Simulation summary

monoclinic Cd2S2Te3Zn3 (Cm), Ga_Cd (next to 4 Te), 1 in 6 by HSE06 (remark: doubtful) → total magnetic moment per cell 0.500 μB, max. atomic spin moment ms 0.121 μB
cubic Cs3FO4Te (P-43m), As_O, 1 in 16 by TASK → total magnetic moment per cell 0.999 μB, max. atomic spin moment ms 0.405 μB
ilmenite-type calcium tin oxide, Cd_Sn, 1 in 6 by PBEsol → total magnetic moment per cell 2 μB, max. atomic spin moment ms 0.204 μB
brownmillerite Sr2In2O5 (Ima2), K substituting for Sr, 12.5% K by vdW-DF-cx (remark: doubtful: the moment doesn't fit the electron count, so bands are partly filled on this k-mesh) → total magnetic moment per cell 0.665 μB, max. atomic spin moment ms 0.094 μB
triclinic IrLi3O4 (P-1), Mg_Li (site 1 of 2), 1 in 18 by r2SCAN (remark: doubtful) → total magnetic moment per cell 0.370 μB, max. atomic spin moment ms 0.883 μB
Mg2CdHgTe4 (Amm2), neutral Mg vacancy, 32-atom cell by PBEsol+D3(BJ) (remark: doubtful: the moment doesn't fit the electron count, so bands are partly filled on this k-mesh) → total magnetic moment per cell 0.841 μB, max. atomic spin moment ms 0.204 μB
cubic double perovskite strontium aluminum niobate, Be_Al, 1 in 4 by PBEsol (remark: doubtful) → total magnetic moment per cell 0.144 μB, max. atomic spin moment ms 0.012 μB
rhombohedral Ba2BiO6Os (R-3), Cl_O, 1 in 18 by PBEsol (remark: not the ground state) → total magnetic moment per cell 8 μB, max. atomic spin moment ms 1.405 μB
SrLa2Ni9 (R-3m), neutral Ni vacancy (site 2 of 3), 36-atom cell by r2SCAN (remark: doubtful) → total magnetic moment per cell 4.458 μB
tetragonal Bi2BrClO2 (P4mm), Hf_Bi (site 2 of 2), 1 in 8 by LDA (remark: doubtful) → total magnetic moment per cell 0.002 μB, max. atomic spin moment ms 0.000 μB
chalcopyrite-type zinc silicon phosphide, Ir_Si, 1 in 10 by LDA (remark: doubtful: the moment doesn't fit the electron count, so bands are partly filled on this k-mesh) → total magnetic moment per cell 0.775 μB, max. atomic spin moment ms 0.221 μB
cubic Mg6NiO8 (Fm-3m), Li_i⁰, 60-atom cell by r2SCAN → total magnetic moment per cell 1 μB, max. atomic spin moment ms 0.839 μB
FeCuO3 (R-3), neutral Fe interstitial, 40-atom cell by PBEsol (remark: not the ground state; doubtful: the moment doesn't fit the electron count, so bands are partly filled on this k-mesh) → total magnetic moment per cell 21.9 μB, max. atomic spin moment ms 1.661 μB
aluminum nitride, Ag_Al, 1 in 36 by HSE12s → total magnetic moment per cell 2 μB, max. atomic spin moment ms 0.388 μB
MnCl2Br2 (P-1), neutral Mn vacancy, 30-atom cell by GAM → total magnetic moment per cell 15 μB, max. atomic spin moment ms 3.430 μB
BaAlSnH (P3m1), neutral Ba vacancy, 36-atom cell by LDA (remark: doubtful: the moment doesn't fit the electron count, so bands are partly filled on this k-mesh) → total magnetic moment per cell 1.203 μB, max. atomic spin moment ms 0.097 μB